DFT results

With r²SCAN+rVV10, we obtain for Cs4I13OsPr6(010) (C2/m) a surface energy of 0.19 J/m2. With r²SCAN+U+rVV10 shifted to the HSE06 gap, we obtain for Br6MnScTl (P-31c) an onset of direct absorption at 1 per μm of 3.77 eV, a calculated onset above band gap of 0.10 eV, an onset of direct absorption at 10 per μm of 3.98 eV, a direct absorption at 589 nm of 0.00 per μm and an efficiency of an ideal solar cell 0.5 μm thick by direct absorption of 0.3 %. Calculations on Br6Ca2Mn (C2/m) with r²SCAN+U+rVV10 yield a hole density of states mass of 5.7 m_e, an effective density of valence states at 300 K of 3.5e+20 per cm³ and a distance to the next valence band of its spin of 0.02 eV. With HSE06, we obtain for AcBaF5 (C2/c) a calculated band gap of 8.70 eV. With r2SCAN, we obtain for Ga2Ru3Sc (Cmmm) a mean Bader basin volume (Sc) of 9.4 Å³, a mean Bader basin volume (Ru) of 17.7 Å³ and a mean Bader basin volume (Ga) of 12.0 Å³. With r²SCAN+rVV10, we obtain for Br2I4Tl2Zr (C2/m) a mean Bader basin volume (Tl) of 33.5 Å³, a mean Bader basin volume (Zr) of 13.5 Å³, a mean Bader basin volume (I) of 44.3 Å³ and a mean Bader basin volume (Br) of 36.1 Å³. Calculations on Cu3O4Sr(120) (Cmmm) (outermost layer Cu3O4Sr, subsurface Cu3O4Sr, from the bulk band edges) with r2SCAN yield a surface ionization energy of 4.62 eV. Calculations on orthorhombic Sr3As4(110) grown on chalcopyrite MgGeP2(001) with r²SCAN+rVV10 with HSE06 band edges yield a valence offset (film less substrate) of 0.15 eV and a conduction offset (film less substrate) of -0.80 eV. Calculations on Ba5In6La (Immm) with r2SCAN yield an elastic constant (C44) of 23.0 GPa, an elastic constant (C55) of 5.9 GPa and an elastic constant (C66) of 18.6 GPa. Calculations on PPt3Te4Y8 (R-3m) with r²SCAN+rVV10 yield a states at the Fermi level per eV per atom of its element (Y 4d) of 1.05, a states at the Fermi level per eV per atom of its element (Pt 5d) of 0.12, a states at the Fermi level per eV per atom of its element (P 3p) of 0.14, a states at the Fermi level per eV per atom of its element (Te 5s) of 0.013 and a states at the Fermi level per eV per atom of its element (Te 5p) of 0.12. With r2SCAN, we obtain for Ba2NbO6Zn (Fm-3m) a field gradient Vzz (Ba) of 0.00 ×10²¹ V/m², a field gradient Vzz (Zn) of 0.00 ×10²¹ V/m², a field gradient Vzz (Nb) of 0.00 ×10²¹ V/m², a field gradient Vzz (O) of 4.40 ×10²¹ V/m², a field gradient's asymmetry (O) of 0.00 and a quadrupole coupling size (O) of 2.73 MHz. Calculations on Ag6Ga4Mg (P-6m2) with r2SCAN yield a volume of 17.6 Å³/atom.